Computed values

At the DFT (r2SCAN) level, KPd2O3 (space group R-3m, No. 166) shows a vibrational entropy (50 K) of 11.4 J/(mol K), a vibrational entropy (100 K) of 37.2 J/(mol K), a vibrational entropy (200 K) of 88.8 J/(mol K), a vibrational entropy (298 K) of 131.4 J/(mol K), a vibrational entropy (600 K) of 223.8 J/(mol K) and a vibrational entropy (1000 K) of 297.0 J/(mol K). According to DFT (r2SCAN), Zr2Si (space group I4/mcm, No. 140) has a vibrational entropy (50 K) of 3.9 J/(mol K), a vibrational entropy (100 K) of 20.7 J/(mol K), a vibrational entropy (200 K) of 56.1 J/(mol K), a vibrational entropy (298 K) of 81.9 J/(mol K), a vibrational entropy (600 K) of 131.7 J/(mol K) and a vibrational entropy (1000 K) of 169.2 J/(mol K). At the r2SCAN+rVV10 level, ZnIn2SeS3 (space group P1, No. 1) shows a vibrational entropy (50 K) of 33.6 J/(mol K), a vibrational entropy (100 K) of 86.1 J/(mol K), a vibrational entropy (200 K) of 172.9 J/(mol K), a vibrational entropy (298 K) of 234.5 J/(mol K), a vibrational entropy (600 K) of 351.4 J/(mol K) and a vibrational entropy (1000 K) of 439.6 J/(mol K). At the r2SCAN+U level, KFeCl3 (space group Pnma) shows a vibrational entropy (50 K) of 20.0 J/(mol K), a vibrational entropy (100 K) of 64.5 J/(mol K), a vibrational entropy (200 K) of 134.5 J/(mol K), a vibrational entropy (298 K) of 180.5 J/(mol K), a vibrational entropy (600 K) of 265.5 J/(mol K) and a vibrational entropy (1000 K) of 329.0 J/(mol K). At the DFT (r2SCAN) level, NiScON (space group P4/mmm) shows a vibrational entropy (50 K) of 2.0 J/(mol K), a vibrational entropy (100 K) of 14.0 J/(mol K), a vibrational entropy (200 K) of 45.6 J/(mol K), a vibrational entropy (298 K) of 74.0 J/(mol K), a vibrational entropy (600 K) of 135.2 J/(mol K) and a vibrational entropy (1000 K) of 184.4 J/(mol K). At the DFT (r2SCAN) level, Ag2RuF8 (space group C2/m, No. 12) shows a vibrational entropy (50 K) of 58 J/(mol K), a vibrational entropy (100 K) of 132 J/(mol K), a vibrational entropy (200 K) of 253 J/(mol K), a vibrational entropy (298 K) of 342 J/(mol K), a vibrational entropy (600 K) of 517 J/(mol K) and a vibrational entropy (1000 K) of 653 J/(mol K). According to DFT (r2SCAN), MnV3S8 (space group P63mc) has a vibrational entropy (50 K) of 18 J/(mol K), a vibrational entropy (100 K) of 78 J/(mol K), a vibrational entropy (200 K) of 208 J/(mol K), a vibrational entropy (298 K) of 308 J/(mol K), a vibrational entropy (600 K) of 505 J/(mol K) and a vibrational entropy (1000 K) of 655 J/(mol K). According to r2SCAN+U+rVV10, KMgTiCl6 (space group C2/c, No. 15) has a vibrational entropy (50 K) of 44.1 J/(mol K), a vibrational entropy (100 K) of 115.2 J/(mol K), a vibrational entropy (200 K) of 231.3 J/(mol K), a vibrational entropy (298 K) of 312.3 J/(mol K), a vibrational entropy (600 K) of 462.6 J/(mol K) and a vibrational entropy (1000 K) of 576.0 J/(mol K).